## FePd6Pt2 (space group P42/mnm)
r²SCAN results
energy above the ground-state hull: 0.0 meV per atom
cohesive energy: 4.65 eV per atom
Fermi-level density of states: 0.73 per eV per atom
bare linear specific-heat coefficient γb: 15.57 mJ/(mol K²)
density ρ: 13.55 g/cm^3
formation energy with SOC: -0.130 eV per atom

## La3Pt2 (space group R-3m)
r2SCAN+rVV10 results
energy above the ground-state hull: 93 meV per atom
cohesive energy: 5.92 eV per atom
Fermi-level density of states: 0.88 per eV per atom
bare linear specific-heat coefficient γb: 10.35 mJ/(mol K²)
density ρ: 8.51 g/cm^3
formation energy with SOC: -0.898 eV per atom

## VAt2Cl (space group Cmcm)
r2SCAN+rVV10 results
energy above the ground-state hull: 42 meV per atom
Fermi-level density of states: 0.47 per eV per atom
bare linear specific-heat coefficient γb: 4.40 mJ/(mol K²)
density ρ: 6.37 g/cm^3
formation energy with SOC: -0.797 eV per atom

## NiMn10N8 (space group C2/m)
r²SCAN results
energy above the ground-state hull: 55 meV per atom
cohesive energy: 4.46 eV per atom
Fermi-level density of states: 0.33 per eV per atom
bare linear specific-heat coefficient γb: 14.8 mJ/(mol K²)
density ρ: 6.27 g/cm^3